First-principles data

According to SCAN, NaIn2I2Cl [C2/c] (remark: doubtful: it includes the strain energy of another functional's geometry) has an energy of mixing from NaIn2I3 and NaIn2Cl3 in the Immm structure of -20.13 meV/atom.